Computed values

| formula | space group | functional | result |
|---|---|---|---|
| Mg₂SeS₃ | Pm, monoclinic | hybrid DFT (HSE06) | conventional cell volume (6 atoms) 129.5 Å³ |
| CdHgAsCl | P3m1, trigonal | optB88-vdW | unit-cell volume (Z = 1) 126.2 Å³ |
| Ba₄Zn₅As₄O₃ | I4̄m2, tetragonal | r2SCAN+rVV10 | volume of the unit cell 665.6 Å³; number of formula units Z 2 |
| Na₃AuS₂ | R32, rhombohedral | SG4 | unit cell volume (hexagonal axes, 18 atoms) 534.0 Å³; volume per atom 29.67 Å³ |
| Li₄NbSe₂Cl₃ | P6₃/mmc, hexagonal | r2SCAN+rVV10 | cell volume V 338.4 Å³; number of formula units Z 2 |
| niobium monosulfide (NbS) | P6̄m2, hexagonal | DFT (r2SCAN) | unit cell volume (Z = 1) 31.26 Å³ |
| AlIn₂GaP₃Sb | Pm, monoclinic | hybrid DFT (HSE06) | unit cell volume (8 atoms) 200.5 Å³ |
| AlAgCu₂ | P4mm, tetragonal | vdW-DF2 | conventional cell volume 60.78 Å³; number of atoms in the cell 4; volume per atom 15.19 Å³ |
| SnSi₃ | P3m1, trigonal | PW91 | unit-cell volume 97.53 Å³; number of formula units Z 1 |
| GeGaSbTe₄ | R3m, rhombohedral | rev-vdW-DF2 | cell volume V (hexagonal axes, Z = 3) 606.8 Å³ |
| Be₂Br₃Cl | P1, triclinic | HSE06+D3 | unit cell volume (6 atoms) 164.8 Å³ |
| Ag₂MgSiTe₄ | I4̄2m, tetragonal | DFT (r2SCAN) | conventional cell volume 500.2 Å³; number of formula units Z 2; volume per atom 31.26 Å³ |